DFT results

Calculations on non-crystalline Fe–Mo–Si–B (62 at.% Fe, 7 at.% Mo, 10 at.% Si and 21 at.% B) with DFT (r2SCAN) (remark: a learned potential made the glass; this method failed its lab check) yield a vibrational thermal conductivity at 300 K of 0.81 W/(m K).
With DFT (r2SCAN), we obtain for non-crystalline Fe–Sc–B (59 at.% Fe, 12 at.% Sc and 29 at.% B) (remark: a learned potential made the glass; this method failed its lab check) a vibrational thermal conductivity at 300 K of 0.77 W/(m K).